DFT results

Within r²SCAN+rVV10, MgSbSiF₉ (space group R3c, #161) is found to have a conventional cell volume (hexagonal axes, 72 atoms) of 905.0 Å³ and a volume per atom of 12.57 Å³. Within PET-OMat-S (machine-learned potential), Mo₂WB₆ (space group R3̄m, #166) is found to have a conventional cell volume (hexagonal axes) of 238.2 Å³ and a number of atoms in the cell of 27. Within BEEF-vdW, NiAs-type magnesium telluride (space group P6₃/mmc, #194) is found to have a conventional cell volume of 108.2 Å³ and a number of atoms in the cell of 4. KGe2H3O5 (space group P1) was studied in MACE-MPA-0 (machine-learned potential), where its conventional cell volume (Z = 1) equals 166.5 Å³. Sn₃C₃Pb₂ (space group R3m, #160) was studied in DFT-PBEsol, where its conventional cell volume (hexagonal axes) equals 513.4 Å³, its number of atoms in the cell equals 24 and its volume per atom equals 21.39 Å³. Within DFT (r2SCAN), Tm2Ni12As7 (space group P-6) is found to have a conventional cell volume of 281.2 Å³, a number of atoms in the cell of 21 and a volume per atom of 13.39 Å³. GdPtCuZn3 (space group R3m) was studied in r²SCAN+rVV10, where its conventional cell volume (hexagonal axes, Z = 3) equals 273.4 Å³. InGa2As2Sb (space group P1) was studied in HSEsol, where its conventional cell volume equals 155.0 Å³, its number of atoms in the cell equals 6 and its volume per atom equals 25.83 Å³.